Calculated properties

With DFT (PBEsol), we obtain for Zr3MoRu2Si3 (space group Amm2) a cell volume (18 atoms) of 284.4 Å³. Calculations on L12 TiRh3 with DFT (PBEsol) yield a unit cell volume (4 atoms) of 54.82 Å³ and a volume per atom of 13.70 Å³. Calculations on Ta3TiO8 (space group I-42m) with hybrid DFT (HSE06) yield a unit cell volume (24 atoms) of 250.6 Å³. Calculations on NaY2AgSe4 (space group P2/m) with DFT (r2SCAN) yield a unit cell volume (Z = 1) of 198.5 Å³.